Simulation summary

formula & space group & theory & remark & result \\
\hline
tetragonal ScCo2Ag & P4/mmm & LDA & - & conventional cell volume 53.06 Å³; number of atoms in the cell 4; volume per atom 13.27 Å³ \\
tetragonal VHg2 & I4/mmm & HSE06 & doubtful: the cell isn't fully relaxed & unit cell volume (6 atoms) 120.6 Å³; volume per atom 20.10 Å³ \\
monoclinic GeSiO4 & P21 & PBE & - & unit-cell volume 184.3 Å³; number of formula units Z 2 \\
tetragonal NiPdCu2 & P4/mmm & r²SCAN & - & unit-cell volume (Z = 1) 48.76 Å³; volume per atom 12.19 Å³ \\
monoclinic Sn2GeSiO8 & Pm & PBEsol & - & unit cell volume 124.5 Å³; number of formula units Z 1; volume per atom 10.37 Å³ \\
tetragonal ordered GeSe0.5Te0.5 & P4/mmm & MACE-MPA-0 (machine-learned potential) & - & volume of the conventional unit cell 99.50 Å³; number of atoms in the cell 4 \\
monoclinic WMoS3Te & Pm & rev-vdW-DF2 & - & volume of the unit cell (6 atoms) 119.9 Å³ \\
monoclinic Li2In2GeS6 & Cc & BEEF-vdW & - & unit cell volume 1047 Å³; number of atoms in the cell 44 \\
LiMgCu12Al2 & Imm2 & PET-OMAD-S (machine-learned potential) & - & cell volume V 384.8 Å³; number of formula units Z 2; volume per atom 12.03 Å³ \\
hexagonal Al4SiC4 & P63mc & PET-OMAD-S (machine-learned potential) & - & conventional cell volume 202.0 Å³; number of formula units Z 2 \\
monoclinic InAl3PSb3 & Pm & r²SCAN & - & unit-cell volume (8 atoms) 227.0 Å³ \\
rhombohedral PrIrCl & R-3m & r2SCAN+rVV10 & - & cell volume (hexagonal axes, 18 atoms) 461.3 Å³ \\